| crystal | space group | system | functional | result |
|---|---|---|---|---|
| CaSrTeSe | R3m | calculated at 600 K | r2SCAN+rVV10 | lattice heat conductivity 2.6 W/m-K; κ_L (isotopically pure) 2.6 W/m-K; lattice thermal conductivity κ_L for 100 nm grains 2.1 W/m-K; lattice heat diffusivity 2.0 mm²/s; constant-volume volumetric heat capacity ρc_v 1.32 MJ/(m³ K); C_v-weighted anharmonic phonon linewidth as % of frequency 2.7 |
| In₀.₅Ga₀.₅As₀.₅₆₂₅P₀.₄₃₇₅/Al₀.₈₇₅Ga₀.₁₂₅As heterojunction, coherently strained to (001)-oriented GaAs | - | - | HSE06+SOC | conduction-band edge of Al₀.₈₇₅Ga₀.₁₂₅As above that of In₀.₅Ga₀.₅As₀.₅₆₂₅P₀.₄₃₇₅ 0.320 eV; valence-band edge of In₀.₅Ga₀.₅As₀.₅₆₂₅P₀.₄₃₇₅ above that of Al₀.₈₇₅Ga₀.₁₂₅As 0.383 eV; calculated band gap of In₀.₅Ga₀.₅As₀.₅₆₂₅P₀.₄₃₇₅ 1.26 eV; calculated band gap of Al₀.₈₇₅Ga₀.₁₂₅As 1.96 eV |